Computed values

When Sc3Si5 on AlN(000-1) is calculated with r2SCAN, the interface energy is 1.41 J m-2.
We ran r2SCAN on the V3B2–diamond(001) interface and found that its interface energy is 3.88 J m-2.
We ran r2SCAN on the NiAl–AlN(000-1) interface and found that its interface energy is 2.21 J m-2.
We ran r2SCAN on the Ta2Si–CdTe(001) interface and found that its interface energy is 1.37 J m-2.
When Ta3B4 on c-BN(110) is calculated with r2SCAN, the interface energy is 4.46 J m-2.
When the CoSi–Ge(001) interface is calculated with r2SCAN, the interface energy is 1.73 J m-2.
We ran r2SCAN on the MoB–N-terminated diamond(001) interface and found that its interface energy is 4.48 J m-2.
We ran r2SCAN on the Hf5Si3–Si(110) interface, with interfacial Ga and found that its interface energy is 1.00 J m-2.
We ran r2SCAN on the Rh2P–Ge(001) interface and found that its interface energy is 0.78 J m-2.
When the Ba–GaP(110) interface is calculated with r2SCAN, the interface energy is -1.88 J m-2.
We ran r2SCAN on the Tl–Ga2AsP(110) interface and found that its interface energy is 0.76 J m-2.
When YSb on InGaP2(110) is calculated with r2SCAN, the interface energy is 0.30 J m-2.
We ran r2SCAN on HfSi on ZnS(110) and found that its interface energy is -0.29 J m-2.
When the WSi2–Si(111) interface, with interfacial S is calculated with r2SCAN, the interface energy is 1.44 J m-2.
We ran r2SCAN on YGe on Si(001) and found that its interface energy is 0.30 J m-2.
We ran r2SCAN on In on Ga2AsSb(110) and found that its interface energy is 0.31 J m-2.